DFT results

[r2SCAN meta-GGA] tetragonal YSc4In5 in P4/mmm: mean Bader effective charge Q_B of Y = 1.25 e, mean Bader effective charge Q_B of Sc = 1.29 e, mean Bader effective charge Q_B of In = -1.28 e